First-principles data

According to r²SCAN, InCu2BSe4 (I-4, no. 82) (remark: signs depend on the cell's orientation) has a linear electro-optic coefficient r51 of 3.81 pm/V, a linear electro-optic coefficient r13 of 3.51 pm/V, a linear electro-optic coefficient r41 of 1.75 pm/V and a linear electro-optic coefficient r63 of 0.65 pm/V.
At the r²SCAN level, Zn4P6N12Te (I-43m, no. 217) (remark: signs depend on the cell's orientation) shows a linear electro-optic coefficient r41 of -0.77 pm/V.
At the r²SCAN level, lanthanum carbonate fluoride (La(CO3)F) (P-62m, no. 189) (remark: signs depend on the cell's orientation) shows a linear electro-optic coefficient r11 of -2.60 pm/V.
At the r2SCAN and r2SCAN+rVV10 level, GeAsP (C2, no. 5) (remark: signs depend on the cell's orientation) shows a linear electro-optic coefficient r41 of -0.79 pm/V and a linear electro-optic coefficient r22 of -0.11 pm/V.
According to r²SCAN, NbNaS6 (Cc, no. 9) (remark: signs depend on the cell's orientation) has a linear electro-optic coefficient r11 of -1.77 pm/V, a linear electro-optic coefficient r23 of 1.33 pm/V, a linear electro-optic coefficient r42 of 0.72 pm/V, a linear electro-optic coefficient r53 of -0.53 pm/V, a linear electro-optic coefficient r62 of 0.32 pm/V and a linear electro-optic coefficient r31 of -0.32 pm/V.
At the r2SCAN and r2SCAN+rVV10 level, Cd3BeSe4 (P-43m) (remark: signs depend on the cell's orientation) shows a linear electro-optic coefficient r41 of -2.71 pm/V.
At the r²SCAN level, ZnCa2P2 (Cmc21, no. 36) (remark: signs depend on the cell's orientation) shows a linear electro-optic coefficient r23 of 1.10 pm/V, a linear electro-optic coefficient r51 of -0.35 pm/V, a linear electro-optic coefficient r33 of 0.25 pm/V, a linear electro-optic coefficient r13 of 0.13 pm/V and a linear electro-optic coefficient r42 of 0.10 pm/V.
According to r²SCAN, Mg2GaSbN4 (Pmn21) (remark: signs depend on the cell's orientation) has a linear electro-optic coefficient r33 of -1.57 pm/V, a linear electro-optic coefficient r13 of 0.77 pm/V, a linear electro-optic coefficient r23 of 0.63 pm/V, a linear electro-optic coefficient r51 of 0.60 pm/V and a linear electro-optic coefficient r42 of 0.20 pm/V.
According to r2SCAN and r2SCAN+rVV10, lithium yttrium borohydride (LiY(BH4)4) (P-42m, no. 111) (remark: signs depend on the cell's orientation) has a linear electro-optic coefficient r41 of -1.97 pm/V and a linear electro-optic coefficient r63 of -1.13 pm/V.
At the r²SCAN level, Ge3Si13 (P1, no. 1) (remark: signs depend on the cell's orientation) shows a linear electro-optic coefficient r53 of 0.00 pm/V, a linear electro-optic coefficient r21 of 0.00 pm/V, a linear electro-optic coefficient r31 of 0.00 pm/V, a linear electro-optic coefficient r13 of 0.00 pm/V, a linear electro-optic coefficient r62 of 0.00 pm/V and a linear electro-optic coefficient r11 of 0.00 pm/V.
At the r²SCAN level, Ta2LaSrO3N3 (P1, no. 1) (remark: signs depend on the cell's orientation) shows a linear electro-optic coefficient r22 of 10.7 pm/V, a linear electro-optic coefficient r62 of 9.42 pm/V, a linear electro-optic coefficient r61 of 5.23 pm/V, a linear electro-optic coefficient r12 of 5.13 pm/V, a linear electro-optic coefficient r41 of 3.43 pm/V and a linear electro-optic coefficient r32 of -2.69 pm/V.
According to r2SCAN and r2SCAN+rVV10, AgP3Se6 (C2, no. 5) (remark: signs depend on the cell's orientation) has a linear electro-optic coefficient r12 of -0.62 pm/V and a linear electro-optic coefficient r63 of -0.15 pm/V.
According to r²SCAN, WZn2SrN4 (I-42m, no. 121) (remark: signs depend on the cell's orientation) has a linear electro-optic coefficient r63 of 4.66 pm/V and a linear electro-optic coefficient r41 of 2.74 pm/V.
According to r²SCAN, AlZn2CuSe4 (I-42m, no. 121) (remark: signs depend on the cell's orientation) has a linear electro-optic coefficient r41 of 1.76 pm/V and a linear electro-optic coefficient r63 of 1.47 pm/V.
At the r²SCAN level, CdAg2SiSeS3 (Cm, no. 8) (remark: signs depend on the cell's orientation) shows a linear electro-optic coefficient r42 of 2.68 pm/V, a linear electro-optic coefficient r51 of -2.48 pm/V, a linear electro-optic coefficient r13 of -2.23 pm/V, a linear electro-optic coefficient r23 of 1.75 pm/V, a linear electro-optic coefficient r11 of -0.44 pm/V and a linear electro-optic coefficient r31 of -0.38 pm/V.
At the r²SCAN level, LaSiBO5 (P31) (remark: signs depend on the cell's orientation) shows a linear electro-optic coefficient r33 of 0.61 pm/V, a linear electro-optic coefficient r11 of -0.44 pm/V, a linear electro-optic coefficient r22 of -0.37 pm/V, a linear electro-optic coefficient r51 of -0.28 pm/V, a linear electro-optic coefficient r13 of 0.11 pm/V and a linear electro-optic coefficient r41 of -0.08 pm/V.
At the r²SCAN level, HgAl2S4 (I-4) (remark: signs depend on the cell's orientation) shows a linear electro-optic coefficient r41 of -4.47 pm/V, a linear electro-optic coefficient r63 of -4.46 pm/V, a linear electro-optic coefficient r51 of 1.20 pm/V and a linear electro-optic coefficient r13 of 0.76 pm/V.
According to r²SCAN, alpha-gallium(III) phosphate (P3121, no. 152) (remark: signs depend on the cell's orientation) has a linear electro-optic coefficient r11 of -0.69 pm/V and a linear electro-optic coefficient r41 of -0.11 pm/V.
At the r²SCAN level, Al14Mg3O24 (Cm, no. 8) (remark: signs depend on the cell's orientation) shows a linear electro-optic coefficient r13 of 0.11 pm/V, a linear electro-optic coefficient r33 of 0.09 pm/V, a linear electro-optic coefficient r53 of 0.07 pm/V, a linear electro-optic coefficient r31 of 0.06 pm/V, a linear electro-optic coefficient r42 of -0.06 pm/V and a linear electro-optic coefficient r11 of -0.05 pm/V.
According to r2SCAN and r2SCAN+rVV10, Ge2P2S6 (Pc, no. 7) (remark: signs depend on the cell's orientation) has a linear electro-optic coefficient r53 of -0.90 pm/V, a linear electro-optic coefficient r42 of -0.84 pm/V, a linear electro-optic coefficient r13 of 0.65 pm/V and a linear electro-optic coefficient r31 of 0.12 pm/V.
According to r²SCAN, Sr4LaO10B3 (Cm, no. 8) (remark: signs depend on the cell's orientation) has a linear electro-optic coefficient r23 of -0.65 pm/V, a linear electro-optic coefficient r11 of 0.31 pm/V, a linear electro-optic coefficient r51 of 0.16 pm/V and a linear electro-optic coefficient r13 of 0.15 pm/V.
According to r²SCAN, Al2SrSiO3N2 (P212121, no. 19) (remark: signs depend on the cell's orientation) has a linear electro-optic coefficient r52 of 0.58 pm/V, a linear electro-optic coefficient r41 of 0.25 pm/V and a linear electro-optic coefficient r63 of 0.17 pm/V.
According to r²SCAN, TiAl2MgO6 (R3, no. 146) (remark: signs depend on the cell's orientation) has a linear electro-optic coefficient r33 of -3.61 pm/V, a linear electro-optic coefficient r11 of -2.56 pm/V, a linear electro-optic coefficient r22 of 1.10 pm/V, a linear electro-optic coefficient r13 of 0.55 pm/V, a linear electro-optic coefficient r51 of -0.48 pm/V and a linear electro-optic coefficient r41 of -0.32 pm/V.
At the r²SCAN level, TiGa2O5 (P21, no. 4) (remark: signs depend on the cell's orientation) shows a linear electro-optic coefficient r63 of 0.15 pm/V and a linear electro-optic coefficient r32 of -0.05 pm/V.
At the r2SCAN and r2SCAN+U level, NiSrTeO6 (P312, no. 149) (remark: signs depend on the cell's orientation) shows a linear electro-optic coefficient r22 of -0.95 pm/V and a linear electro-optic coefficient r41 of -0.28 pm/V.
According to r²SCAN, BaGeB2Se6 (P1, no. 1) (remark: signs depend on the cell's orientation) has a linear electro-optic coefficient r33 of 1.60 pm/V, a linear electro-optic coefficient r12 of -1.55 pm/V, a linear electro-optic coefficient r32 of -1.36 pm/V, a linear electro-optic coefficient r21 of 1.30 pm/V, a linear electro-optic coefficient r62 of 0.97 pm/V and a linear electro-optic coefficient r43 of -0.89 pm/V.
According to r²SCAN, Sr2Al2SiO7 (P21) (remark: signs depend on the cell's orientation) has a linear electro-optic coefficient r43 of -0.24 pm/V, a linear electro-optic coefficient r12 of 0.23 pm/V, a linear electro-optic coefficient r41 of -0.19 pm/V, a linear electro-optic coefficient r22 of 0.15 pm/V, a linear electro-optic coefficient r32 of 0.13 pm/V and a linear electro-optic coefficient r52 of -0.11 pm/V.
According to r²SCAN, Y3CuGeS7 (P63) (remark: signs depend on the cell's orientation) has a linear electro-optic coefficient r33 of 1.06 pm/V, a linear electro-optic coefficient r13 of -0.81 pm/V, a linear electro-optic coefficient r51 of -0.04 pm/V and a linear electro-optic coefficient r41 of -0.04 pm/V.